Computed values

With AFQMC on cohesion (against r²SCAN), we obtain for Ruddlesden-Popper Sr2TiO4 (I4/mmm) a cohesive energy correction ΔE$_{coh}$ from AFQMC of -0.16 eV atom⁻¹.